DFT results

- Ba3LaInS6 (space group R-3c), at 300 K: r²SCAN+rVV10 force from third-order IFCs as % of that from second-order IFCs at classical thermal displacements 18, four-phonon share of heat-carrying phonon scattering in per cent 4, Wigner coherence term as a percentage of total κL 12
- YSbSe3 (space group P21/m), at 300 K: r²SCAN+rVV10 force from third-order IFCs as % of that from second-order IFCs at classical thermal displacements 19, four-phonon share of heat-carrying phonon scattering in per cent 5, Wigner coherence term as a percentage of total κL 4
- AcLaO2Te (space group I4mm), at 300 K: r2SCAN meta-GGA force from third-order IFCs as % of that from second-order IFCs at classical thermal displacements 15, four-phonon share of heat-carrying phonon scattering in per cent 11, Wigner coherence term as a percentage of total κL 2
- FeMg2AsO6 (space group R3), at 300 K: r²SCAN+U force from third-order IFCs as % of that from second-order IFCs at classical thermal displacements 13, four-phonon share of heat-carrying phonon scattering in per cent 3, Wigner coherence term as a percentage of total κL 3
- Co2P2O7 (space group P21/c), at 300 K: r²SCAN+U force from third-order IFCs as % of that from second-order IFCs at classical thermal displacements 13, four-phonon share of heat-carrying phonon scattering in per cent 21, Wigner coherence term as a percentage of total κL 31
- U3NiO10 (space group P-1), at 300 K: r²SCAN+U force from third-order IFCs as % of that from second-order IFCs at classical thermal displacements 15, four-phonon share of heat-carrying phonon scattering in per cent 7, Wigner coherence term as a percentage of total κL 7
- SmCsO2 (space group P63/mmc), at 600 K: r2SCAN meta-GGA force from third-order IFCs as % of that from second-order IFCs at classical thermal displacements 26, four-phonon share of heat-carrying phonon scattering in per cent 17, Wigner coherence term as a percentage of total κL 9
- Zr3Lu4O12 (space group P-1), at 600 K: r2SCAN meta-GGA force from third-order IFCs as % of that from second-order IFCs at classical thermal displacements 19, four-phonon share of heat-carrying phonon scattering in per cent 13, Wigner coherence term as a percentage of total κL 27
- pyrite-type ruthenium ditelluride, at 300 K: r2SCAN meta-GGA force from third-order IFCs as % of that from second-order IFCs at classical thermal displacements 12, four-phonon share of heat-carrying phonon scattering in per cent 5, Wigner coherence term as a percentage of total κL 2
- HfBi2CaO6 (space group R3), at 300 K: r2SCAN meta-GGA force from third-order IFCs as % of that from second-order IFCs at classical thermal displacements 16, four-phonon share of heat-carrying phonon scattering in per cent 16, Wigner coherence term as a percentage of total κL 24
- molybdenum trioxide (space group Pc), at 600 K: r2SCAN meta-GGA force from third-order IFCs as % of that from second-order IFCs at classical thermal displacements 20, four-phonon share of heat-carrying phonon scattering in per cent 18, Wigner coherence term as a percentage of total κL 28
- calcium indate (space group Cmcm), at 300 K: r2SCAN meta-GGA force from third-order IFCs as % of that from second-order IFCs at classical thermal displacements 16, four-phonon share of heat-carrying phonon scattering in per cent 14, Wigner coherence term as a percentage of total κL 6
- MnV2Se4S2 (space group R3m), at 300 K: r²SCAN+rVV10 force from third-order IFCs as % of that from second-order IFCs at classical thermal displacements 17, four-phonon share of heat-carrying phonon scattering in per cent 5, Wigner coherence term as a percentage of total κL 0.00
- Mn2(SO4)3 (space group R-3), at 600 K: r²SCAN+U force from third-order IFCs as % of that from second-order IFCs at classical thermal displacements 20
- NiBaO2 (space group Cmcm), at 300 K: r²SCAN+U force from third-order IFCs as % of that from second-order IFCs at classical thermal displacements 17, four-phonon share of heat-carrying phonon scattering in per cent 15, Wigner coherence term as a percentage of total κL 4
- Mn2CaAs2 (space group P-3m1), at 600 K: r2SCAN meta-GGA force from third-order IFCs as % of that from second-order IFCs at classical thermal displacements 29, four-phonon share of heat-carrying phonon scattering in per cent 12, Wigner coherence term as a percentage of total κL 4